Computed values

| Crystal | Space group | Method | Median photon energy of the optical transitions [eV] |
|---|---|---|---|
| tetragonal Cs₃H₂F | I4/mmm, No. 139 | evGW0@r2SCAN | 13.85 |